formula, space group, system, theory, result
GaGeSe, R-3m, at 600 K, r2SCAN+rVV10, phonon thermal conductivity 6.5 W m⁻¹ K⁻¹; lattice thermal conductivity κ_l in the absence of isotopic disorder 6.6 W m⁻¹ K⁻¹; κ_lat (grain size 100 nm) 4.1 W m⁻¹ K⁻¹; lattice contribution to the thermal diffusivity 3.8 mm²/s; C_V/V 1.69 MJ/(m³ K); heat-capacity-weighted anharmonic linewidth-to-frequency ratio in percent 1.5
Y2PdTe, Cmcm, -, r2SCAN+rVV10, B_0 73 GPa
Yb3SiO, Pnma, -, r2SCAN, O 2p PDOS per atom integrated over occupied states 4.9; occupied O 2p band center relative to the Fermi level -5.99 eV
SrNi9P5, P63/mmc, -, r2SCAN, atomic volume 12.9 A^3/atom